DFT results

crystal; symmetry; system; functional; remark; result
amorphous In66Mg29Ge5 oxide; -; -; r²SCAN+rVV10; a learned potential made the glass; density 5.91 g/cm³
LaAg₃P₂S₈; C2/c, #15; -; r²SCAN shifted to the HSE06 gap; -; "onset of direct absorption at 1 per μm 3.23 eV; calculated onset above band gap 0.19 eV; onset of direct absorption at 10 per μm 3.82 eV; direct absorption at 589 nm 0.00 per μm; efficiency of an ideal solar cell 0.5 μm thick by direct absorption 2.5 %"
CsNaOsO₄; I4̄, #82; -; GGA-PBEsol; -; lowest optical phonon at the zone centre (negative if imaginary) 69.63 cm⁻¹
4H-SiC; -; O_C–Si_C complex; HSE; -; "transition level above valence band (+2/0) 1.57 eV; transition level below conduction band (+2/0) 1.57 eV"